monoclinic Pd8GeBi2 (#12) | r²SCAN | cell volume per atom: 17.0 Å^3/atom
orthorhombic Sr4TiRuO8 (#65) | r²SCAN | modulus of the ruthenium nuclear quadrupole coupling e²Qq/h: 167 MHz | highest zero-field quadrupole resonance frequency of the Ru nuclei: 50.0 MHz
orthorhombic Rb2K2P3 (#63) | r2SCAN+rVV10 | m_e*: 0.81 mₑ
BaTaV2O8 (P1) | r2SCAN+U | B/G: 2.69 | longitudinal acoustic velocity: 4.43 km s⁻¹ | shear sound velocity: 2.21 km s⁻¹ | average sound speed v_avg: 2.48 km s⁻¹ | Debye temperature θ_D: 291 K | minimum lattice contribution to the thermal conductivity: 0.77 W/m-K
monoclinic C11H13N2O5PZn (#4) | r2SCAN+rVV10 | B/G: 2.48 | longitudinal acoustic velocity: 3.97 km s⁻¹ | shear sound velocity: 2.03 km s⁻¹ | average sound speed v_avg: 2.28 km s⁻¹ | Debye temperature θ_D: 319 K | minimum lattice contribution to the thermal conductivity: 0.99 W/m-K
R-3m B(01-12) on P-6m2 InSe(0001) | r2SCAN+rVV10 | interface separation energy: 2.16 J/m2 | minimum interfacial distance: 2.03 angstrom | interface dipole: 0.11 eV
BaAg4Se3 (Cmcm) | r²SCAN | E_above_hull: 13 meV per atom | atomization energy per atom: 3.34 eV/atom | ρ: 6.90 g cm⁻³
monoclinic CsAgHfS3 (#11) | r2SCAN+rVV10 | density of states effective mass for electrons: 1.3 mₑ | effective conduction band density of states (300 K): 3.8e+19 cm^-3 | spacing of the two lowest CBs: 0.26 eV | valence-band hole effective mass: 1.0 mₑ | density of states effective mass of holes: 2.0 mₑ | hole effective density of states (Nv) at 300 K: 6.9e+19 cm^-3
tetragonal Y2CoRh (#123) | r²SCAN | bandwidth of hyperbolic dispersion: 0.00 eV | avg. Im ε_inter for λ from 800 to 2500 nm: 45
Y2Sc2BiSb (I4mm) | r2SCAN+rVV10 | C_abs/V of a small sphere in water (400–700 nm): 12 μm²/μm³ | C_abs/V of a small sphere in water (700–1350 nm): 8.2 μm²/μm³
tetragonal Pt5InP (#123), dilute point defect F_P | r²SCAN (remark: with a chemical potential of -1.84 eV for the replaced atom) | heat of solution ΔH_sol from the pure element: 1.15 eV
cubic MoSi (#221) | HSE | calculated band gap E_g: 0.00 eV